Formula & Theory & Remark & Photon energy at which absorption reaches 1 per μm [eV] \\
\hline
B3 aluminum antimonide & r²SCAN with independent particles and HSE06's gap, where absorption reaches 1 per μm & by direct transitions alone, 0.52 eV above the indirect gap & 2.29 \\